Calculated properties

AFQMC on cohesion (with the RPA's size correction) predicts that Zn2Rb2O3 (C2/m) has a cohesive energy by AFQMC of 3.34 eV per atom and a share of the cohesive energy that comes from correlation of 47 %.
AFQMC on cohesion (with the RPA's size correction) predicts that BeCN2 (Pbcm) has a cohesive energy by AFQMC of 5.74 eV per atom and a share of the cohesive energy that comes from correlation of 35 %.